orthorhombic PbHgSSe [Pmm2] was studied in PBEsol, where its volume of the unit cell equals 101.1 Å³ and its number of formula units Z equals 1.
Within r2SCAN, Cd3InO4 [I-42m] is found to have a volume of the unit cell of 261.4 Å³ and a number of atoms in the cell of 16.